First-principles data

Crystal  Space group  Functional  Remark  Result
LaFeNi2 intermetallic  R-3m  r2SCAN meta-GGA  -  states at the Fermi level per eV per atom of its element (La 5d) 0.61; states at the Fermi level per eV per atom of its element (La 4f) 0.044; states at the Fermi level per eV per atom of its element (Fe 3d) 0.78; states at the Fermi level per eV per atom of its element (Ni 3d) 0.45
NbO2F  Ima2  r2SCAN meta-GGA  signs depend on the cell's orientation  ions' part of the Pockels coefficient (r33) -56.3 pm/V; ions' part of the Pockels coefficient (r51) -25.7 pm/V; ions' part of the Pockels coefficient (r23) -20.8 pm/V; ions' part of the Pockels coefficient (r13) -9.62 pm/V; ions' part of the Pockels coefficient (r42) -7.12 pm/V